Calculated properties

According to DFT-r2SCAN, Y3ScO6 in Cmc21 has a peak electromechanical coupling k² of the shear thickness mode of 1.9 %, a largest effective transverse piezoelectric coefficient of a clamped film of 0.54 C m⁻² and a largest energy harvesting figure of merit e31,f²/ε of 2.2 GPa.
At the DFT-r2SCAN level, lutetium carbodiimide in R32 shows a peak electromechanical coupling k² of the shear thickness mode of 0.2 %, a largest effective transverse piezoelectric coefficient of a clamped film of 0.08 C m⁻² and a largest energy harvesting figure of merit e31,f²/ε of 0.15 GPa.